{"compound": "ScAgAl", "space_group": "Amm2, no. 38", "method": "DFT-PBEsol", "remark": "doubtful: it relaxed to a cell whose proportions differ from the given one's by over 8%", "volume of the conventional unit cell (Z = 2) [Å³]": 110.0, "volume per atom [Å³]": 18.33}
{"compound": "MnBiTe3", "space_group": "C2/m, no. 12", "method": "rev-vdW-DF2", "volume of the conventional unit cell (20 atoms) [Å³]": 598.4}
{"compound": "NiAu2CuSn2", "space_group": "Immm, no. 71", "method": "DFT-r2SCAN", "volume of the conventional unit cell (12 atoms) [Å³]": 211.3}
{"compound": "RbTaSCl4", "space_group": "C2, no. 5", "method": "vdW-DF3-opt2", "volume of the conventional unit cell (14 atoms) [Å³]": 374.1, "volume per atom [Å³]": 26.72}
{"compound": "L12 Cu3Au", "space_group": "Pm-3m", "method": "PET-OMat-S (machine-learned potential)", "volume of the conventional unit cell [Å³]": 53.53, "number of atoms in the cell": 4, "volume per atom [Å³]": 13.38}
{"compound": "KPuSn2Cl8", "space_group": "P-1, no. 2", "method": "r²SCAN+rVV10", "volume of the conventional unit cell [Å³]": 364.3, "number of atoms in the cell": 12}
{"compound": "K3NdIr2O9", "space_group": "P63/mmc", "method": "DFT-r2SCAN", "volume of the conventional unit cell (30 atoms) [Å³]": 465.0, "volume per atom [Å³]": 15.50}
{"compound": "RuCo4NiAl2", "space_group": "R-3m, no. 166", "method": "PET-OMat-S (machine-learned potential)", "volume of the conventional unit cell (hexagonal axes, 24 atoms) [Å³]": 285.3}
{"compound": "Ge2SSe3", "space_group": "Cm, no. 8", "method": "SevenNet-l3i5+D3(BJ) (machine-learned potential)", "remark": "doubtful: it relaxed to a cell whose proportions differ from the given one's by over 8%", "volume of the conventional unit cell [Å³]": 319.7, "number of formula units Z": 2}
{"compound": "SrAl2C2", "space_group": "P-3m1", "method": "r²SCANh", "volume of the conventional unit cell (Z = 1) [Å³]": 70.25}
{"compound": "YAuGe", "space_group": "P63mc, no. 186", "method": "DFT-PBEsol", "volume of the conventional unit cell [Å³]": 121.9, "number of formula units Z": 2}
{"compound": "ordered CsNa1.5Li0.5As0.5P0.5", "space_group": "Pm, no. 6", "method": "DFT (LDA)", "volume of the conventional unit cell [Å³]": 230.1, "number of atoms in the cell": 8, "volume per atom [Å³]": 28.76}
{"compound": "B2 RuSi", "method": "DFT-PBE", "volume of the conventional unit cell [Å³]": 25.48, "number of formula units Z": 1}
{"compound": "ZnHfO3", "space_group": "R3c, no. 161", "method": "MACE-MPA-0+D3(BJ) (machine-learned potential)", "volume of the conventional unit cell (hexagonal axes) [Å³]": 351.2, "number of atoms in the cell": 30, "volume per atom [Å³]": 11.71}
{"compound": "Ti3Mo3Al2", "space_group": "R32", "method": "r²SCAN+rVV10", "volume of the conventional unit cell (hexagonal axes) [Å³]": 373.9, "number of formula units Z": 3}
{"compound": "K2CuIn3Se6", "space_group": "C2/c, no. 15", "method": "DFT-r2SCAN", "volume of the conventional unit cell [Å³]": 2834, "number of atoms in the cell": 96}
{"compound": "N2S3O2", "space_group": "C2/c, no. 15", "method": "r²SCAN+D3(BJ)", "volume of the conventional unit cell (28 atoms) [Å³]": 473.0, "volume per atom [Å³]": 16.89}
{"compound": "CoOsF6", "space_group": "P-1", "method": "r²SCAN+U", "volume of the conventional unit cell [Å³]": 101.5, "number of formula units Z": 1}
{"compound": "TiCrMnAl", "space_group": "F-43m", "method": "DFT-r2SCAN", "remark": "doubtful", "volume of the conventional unit cell (16 atoms) [Å³]": 221.5}
{"compound": "LaMnRuSi2", "space_group": "I-4m2", "method": "DFT-r2SCAN", "volume of the conventional unit cell (Z = 2) [Å³]": 177.5}
{"compound": "Li3BiO4", "space_group": "P42/mnm, no. 136", "method": "DFT-r2SCAN", "volume of the conventional unit cell [Å³]": 321.9, "number of formula units Z": 4, "volume per atom [Å³]": 10.06}
{"compound": "NaScPoTe", "space_group": "R-3m, no. 166", "method": "DFT-PBEsol", "volume of the conventional unit cell (hexagonal axes, 24 atoms) [Å³]": 700.4}
{"compound": "RbRhTe2", "space_group": "R3m", "method": "PET-MAD-S 1.6+D3(BJ) (machine-learned potential)", "volume of the conventional unit cell (hexagonal axes, 12 atoms) [Å³]": 343.0}
{"compound": "RbMoO2F3", "space_group": "Imma, no. 74", "method": "r²SCAN+rVV10", "volume of the conventional unit cell [Å³]": 455.8, "number of formula units Z": 4, "volume per atom [Å³]": 16.28}